Computed values

| Compound | Symmetry | System | Method | Remark | Formation energy with the Fermi level at midgap [eV] |
|---|---|---|---|---|---|
| Hf₇O₁₆Zr | P1̄, no. 2 | vacancy on the oxygen sublattice, 2i site at (0.24, 0.95, 0.36), under the growth conditions most favorable for the defect | r2SCAN with HSE06 band edges | further charges may be stable | -0.58 |
| HLaPo | P6̄m2, no. 187 | strontium substituting for lanthanum, defect formation energy minimized over growth conditions | r2SCAN with HSE06 band edges | further charges may be stable | 1.57 |
| ClGaTe | Pnnm, no. 58 | chlorine-on-tellurium antisite defect, defect formation energy minimized over growth conditions | r2SCAN+rVV10 with HSE06 band edges | - | 1.42 |
| Al₂Ca₅Sb₆ | Pbam, no. 55 | vacancy on the antimony sublattice, Wyck. 4h, x/a = 0.02, y/b = 0.4, z/c = 0.5, allowed chemical potentials that minimize the defect's E_f | r2SCAN+rVV10 with HSE06 band edges | - | 1.08 |
| CrK₃MnO₈ | R3m, no. 160 | chromium self-interstitial, assuming phase equilibrium with the bulk decomposition products | r2SCAN with HSE06 band edges | further charges may be stable | 4.57 |
| C₁₂H₁₈Br₄ | Cc, no. 9 | fluorine substituting for bromine, Wyckoff 4a, (x, y, z) = (0.28, 0.33, 0.79), μi fixed by the compound's decomposition products | r2SCAN+rVV10 with HSE06 band edges | further charges may be stable | 0.60 |
| BeCd₃S₄ | P4̄3m, no. 215 | lithium substituting for cadmium, defect formation energy minimized over growth conditions | r2SCAN with HSE06 band edges | - | 0.17 |
| K4Na2Si6O15 | C2/c | Mg on Na's site, in the growth that favours it most | r2SCAN with HSE06 band edges | further charges may be stable | -1.01 |
| InS (indium(II) sulfide) | R3m, no. 160 | chlorine substituting for sulfur, 3a site at x = 0, y = 0, z = 0.29, growth conditions giving the lowest defect formation energy | r2SCAN+rVV10 with HSE06 band edges | further charges may be stable | 0.56 |
| Ca₅N₆Si₂ | C2/m, no. 12 | calcium self-interstitial, defect formation energy minimized over growth conditions | r2SCAN with HSE06 band edges | further charges may be stable | 1.46 |
| Al₇GaO₁₂ | R3̄, no. 148 | vacancy on the aluminum sublattice, Wyckoff site 18f, x = 0.0, y = 0.5, z = 0.15, optimal growth conditions for forming this defect | r2SCAN with HSE06 band edges | - | 1.72 |
| CdMg₃Te₄ | P4̄3m, no. 215 | vacancy on the magnesium sublattice, defect formation energy minimized over growth conditions | r2SCAN+rVV10 with HSE06 band edges | further charges may be stable | 1.49 |
| PtS₂ (platinum disulphide) | R3̄m, no. 166 | sulfur self-interstitial, defect formation energy minimized over growth conditions | r2SCAN+rVV10 with HSE06 band edges | further charges may be stable | 1.23 |
| LiNbO3-type zinc metagermanate | - | interstitial hydrogen, defect formation energy minimized over growth conditions | r2SCAN with HSE06 band edges | - | 0.17 |
| SbScSe₃ | R3m, no. 160 | interstitial hydrogen, defect formation energy minimized over growth conditions | r2SCAN+rVV10 with HSE06 band edges | further charges may be stable | 1.61 |
| Rb2NaAl6F21 | C2 | Nd on Na's site, in the growth that favours it most | r2SCAN with HSE06 band edges | further charges may be stable; By its imaginary polar vibration the perfect crystal would distort at 0 K, and these numbers are for the undistorted form | -2.60 |